Calculated properties

* Mg2In2IBr3Cl2 [Fmmm]: MACE-MPA-0 (machine-learned potential) (remark: doubtful: the cell and its end members may not have kept one structure) mixing energy relative to MgInBr$_{2}$Cl and MgInI$_{2}$Cl in the P4/mmm structure 4.436 meV/atom